We ran LDA on ZnCuAgSiSe4 in I-4, tetragonal and found that its unit cell volume (16 atoms) is 346.5 Å³.
When gamma-CuBr in F-43m is calculated with GGA-PBEsol, the unit cell volume is 174.6 Å³ and the number of formula units Z is 4.
We ran r²SCAN on OsTcZr2 in Fm-3m, cubic and found that its unit cell volume is 280.3 Å³, its number of atoms in the cell is 16 and its volume per atom is 17.52 Å³.
When Ni4InSb in C2/m is calculated with HSE, the unit cell volume is 162.9 Å³ and the number of formula units Z is 2.
We ran r²SCAN on LaMgAg2Al in I-4m2 and found that its unit cell volume is 226.7 Å³ and its number of atoms in the cell is 10.
We ran rVV10 on Ni2SrGe2 in I4/mmm, tetragonal and found that its unit cell volume is 185.4 Å³, its number of formula units Z is 2 and its volume per atom is 18.54 Å³.
When AlGa4NAs4 in R3m, rhombohedral is calculated with GGA-PBEsol, the unit cell volume (hexagonal axes, Z = 3) is 613.3 Å³.
We ran r²SCAN on Co2ReSn in Fm-3m and found that its unit cell volume (Z = 4) is 225.0 Å³.
When AgK2RbBr4 in Cmcm, orthorhombic is calculated with r²SCAN+rVV10, the unit cell volume is 1099 Å³ and the number of atoms in the cell is 32.
We ran r²SCAN on VTi2Si6 in Cmcm, orthorhombic and found that its unit cell volume (Z = 4) is 493.9 Å³.
When PbOHCl in P6_3mc, hexagonal is calculated with r²SCAN, the unit cell volume is 150.6 Å³, the number of formula units Z is 2 and the volume per atom is 18.82 Å³.
When Ge2F2IBr in Cc, monoclinic is calculated with r²SCAN+rVV10+SOC, the unit cell volume (24 atoms) is 572.6 Å³.
We ran r²SCAN on AlZrHf2C2 in P6_3/mmc, hexagonal and found that its unit cell volume (12 atoms) is 186.0 Å³ and its volume per atom is 15.50 Å³.
When Si3C2Ge in P63mc is calculated with LDA, the unit cell volume is 151.4 Å³, the number of formula units Z is 2 and the volume per atom is 12.62 Å³.
We ran GFN1-xTB (tight binding) on MoNb7 in Pm-3, cubic and found that its unit cell volume is 156.3 Å³ and its number of formula units Z is 1.
When MoW2Nb in F-43m, cubic is calculated with HISS, the unit cell volume (Z = 4) is 256.7 Å³.
We ran r²SCAN on ZnCu2Sc8 in C2/m, monoclinic and found that its unit cell volume is 460.9 Å³ and its number of formula units Z is 2.
When SrMnTc2O6 in Pmn21 is calculated with r²SCAN+U, the unit cell volume (Z = 2) is 232.6 Å³ and the volume per atom is 11.63 Å³.
When Ba5In4Te4S7 in Imm2 is calculated with vdW-DF3-opt2, the unit cell volume is 1252 Å³ and the number of atoms in the cell is 40.
We ran r²SCAN on Ru4Sr2Ge2AsP in Amm2, orthorhombic and found that its unit cell volume is 377.3 Å³ and its number of formula units Z is 2.
We ran AM05 on Ta2C in R-3m, rhombohedral and found that its unit cell volume (hexagonal axes) is 123.1 Å³, its number of atoms in the cell is 9 and its volume per atom is 13.68 Å³.
We ran r²SCAN+D3(BJ)-ATM on Ba3GeO5 in P-43m, cubic and found that its unit cell volume (Z = 1) is 171.3 Å³ and its volume per atom is 19.04 Å³.
When Al4Nb3Ti in Pm, monoclinic is calculated with PET-OMAD-S (machine-learned potential), the unit cell volume (8 atoms) is 130.5 Å³.
We ran SevenNet-0 (machine-learned potential) on Al4Ru2PtCo in P4mm, tetragonal and found that its unit cell volume (8 atoms) is 106.3 Å³.
We ran r²SCAN on PaErO4 in P4/mmm, tetragonal and found that its unit cell volume is 75.84 Å³ and its number of formula units Z is 1.
We ran r²SCAN on Y2O2S in P6_3/mmc, hexagonal and found that its unit cell volume is 165.1 Å³, its number of atoms in the cell is 10 and its volume per atom is 16.51 Å³.
We ran HSE on Ni2La3 in Fmmm, orthorhombic and found that its unit cell volume is 523.5 Å³ and its number of atoms in the cell is 20.
We ran MACE-MPA-0 (machine-learned potential) on Cr3WSb4 in P2/m (remark: doubtful: it relaxed to a cell whose proportions differ from the given one's by over 8%) and found that its unit cell volume (Z = 1) is 168.8 Å³.
When GaAg3 in P-6m2 is calculated with MS-PBEl, the unit cell volume (4 atoms) is 67.60 Å³.
When C4H8N2O2S in P-1 is calculated with r²SCAN+rVV10, the unit cell volume (34 atoms) is 310.4 Å³.
When Ga4Te2SeS in P3m1, trigonal is calculated with PBE+D3(BJ), the unit cell volume is 211.5 Å³, the number of formula units Z is 1 and the volume per atom is 26.43 Å³.
We ran GGA-PBEsol on K2CsCl3 in P-3m1, trigonal and found that its unit cell volume (6 atoms) is 201.7 Å³.